DFT results

Compound	Symmetry	Functional	Result
RhPdPt2	P4/mmm	r2SCAN meta-GGA	electric field gradient asymmetry η at the rhodium nucleus 0.00; electric field gradient asymmetry η at the palladium nucleus 0.00
monoclinic Ba₈AgAu₂	C2/m	r2SCAN meta-GGA	electric field gradient asymmetry η at the silver nucleus 0.84
cubic NiThF₆	Fm3̄m	r2SCAN+U	electric field gradient asymmetry η at the fluorine nucleus 0.00
monoclinic La₈RuRhPt₂	P2/m	r2SCAN meta-GGA	electric field gradient asymmetry η at the ruthenium nucleus 1; unsigned quadrupole coupling constant (QCC) of Ru 92.7 MHz; highest-frequency Ru NQR line 24.5 MHz; EFG Vzz (Rh) 9.21 ×10²¹ V/m²; electric field gradient asymmetry η at the rhodium nucleus 0.84
spinel zinc aluminum selenide	-	r2SCAN meta-GGA	electric field gradient asymmetry η at the selenium nucleus 0.00
tetragonal Fe₂CoAuN	P4/mmm	r2SCAN meta-GGA	electric field gradient asymmetry η at the nitrogen nucleus 0.00; highest-frequency N NQR line 0.111 MHz
cubic BaPd₄Sn₁₂	Im3̄	r2SCAN meta-GGA	electric field gradient asymmetry η at the tin nucleus 0.26
GdCu4Tl	F-43m	r2SCAN meta-GGA	electric field gradient asymmetry η at the thallium nucleus 0.25
Zr2Rh4Pt2B	I4/mmm	r2SCAN meta-GGA	electric field gradient asymmetry η at the boron nucleus 0.00
hexagonal Ti₄GeN₂S	P6̄m2	r2SCAN meta-GGA	electric field gradient asymmetry η at the sulfur nucleus 0.00; unsigned quadrupole coupling constant (QCC) of S 5.48 MHz; highest-frequency S NQR line 2.74 MHz
orthorhombic WMnCoIr	Pmmm	r2SCAN meta-GGA	electric field gradient asymmetry η at the cobalt nucleus 0.08
tetragonal RuPdAl₂	P4/mmm	r2SCAN meta-GGA	electric field gradient asymmetry η at the aluminum nucleus 0.56; unsigned quadrupole coupling constant (QCC) of Al 4.87 MHz; highest-frequency Al NQR line 1.38 MHz